Computed values

compound & space group & theory & result \\
\hline
AlCu$_2$Mg & P6$_3$/mmc & DFT (r2SCAN) & interband ε2 (0.5 eV) 19; interband ε2 (0.75 eV) 16; interband ε2 (1 eV) 9.7; interband ε2 (1.25 eV) 8.3; interband ε2 (1.5 eV) 14; interband ε2 (2 eV) 30 \\
AgPt$_3$Y$_4$ & Pm & DFT (r2SCAN) & interband ε2 (3 eV) 11; interband ε2 (5 eV) 7.3 \\
Ti2NbBi & P4/mmm & DFT (r2SCAN) & interband ε2 (3 eV) 11; interband ε2 (5 eV) 15 \\
Ga$_5$ZnY$_2$ & I4mm & DFT (r2SCAN) & interband ε2 (0.5 eV) 60; interband ε2 (0.75 eV) 54; interband ε2 (1 eV) 32; interband ε2 (1.25 eV) 47; interband ε2 (1.5 eV) 53; interband ε2 (2 eV) 37 \\